DFT results

Zn5CaO6 in P3m1
functional: MACE-MPA-0 (machine-learned potential)
cell volume V: 159.5 Å³
number of atoms in the cell: 12
volume per atom: 13.29 Å³

ZnBeTe2 in P-4m2
functional: PET-OMat-S+D3(BJ) (machine-learned potential)
cell volume V: 99.50 Å³
number of formula units Z: 1